First-principles data

crystal, symmetry, method, remark, result
orthorhombic LuLaTe6, #38, PBE+D3(BJ), -, volume of the unit cell 474.6 Å³; number of formula units Z 2
WReS2Se2, Pm, PBE+D3(BJ), -, volume of the unit cell 220.5 Å³; number of atoms in the cell 12
PbHgSSe, Cm, MACE-MPA-0 (machine-learned potential), -, volume of the unit cell (16 atoms) 458.2 Å³
cubic Sr2RuBO6, #225, HSE12s, not the ground state, volume of the unit cell (Z = 4) 402.8 Å³
Ba2CaLaTe4, P2/m, BEEF-vdW, -, volume of the unit cell (Z = 1) 311.7 Å³
alpha-Ca, -, revTPSS, -, volume of the unit cell (4 atoms) 167.9 Å³; volume per atom 41.97 Å³
monoclinic FrK4F5, #12, r2SCAN, -, volume of the unit cell 417.2 Å³; number of atoms in the cell 20; volume per atom 20.86 Å³
tetragonal Mg3As2, #122, r²SCAN+rVV10, -, volume of the unit cell 472.4 Å³; number of atoms in the cell 20
hexagonal TaV2N3, #187, rev-vdW-DF2, -, volume of the unit cell (Z = 1) 56.11 Å³
trigonal In2AlAs2Sb, #156, rSCAN, -, volume of the unit cell 171.5 Å³; number of formula units Z 1
tetragonal Cu2GaBSe4, #82, PBEsol+D3(BJ), -, volume of the unit cell 296.5 Å³; number of atoms in the cell 16
rhombohedral HgZnSSe, #160, r2SCAN, -, volume of the unit cell (hexagonal axes) 291.1 Å³; number of formula units Z 3; volume per atom 24.26 Å³
tetragonal BaLa2MgO5, #140, r2SCAN, -, volume of the unit cell (Z = 4) 555.8 Å³
cubic CdO2, -, HSE06, -, volume of the unit cell 150.5 Å³; number of formula units Z 4; volume per atom 12.54 Å³
rhombohedral Hf2In7C, #166, r2SCAN, -, volume of the unit cell (hexagonal axes) 687.9 Å³; number of formula units Z 3; volume per atom 22.93 Å³
rhombohedral TlBe2(BO3)F2, #155, r2SCAN, -, "volume of the unit cell (hexagonal axes, Z = 3) 335.6 Å³"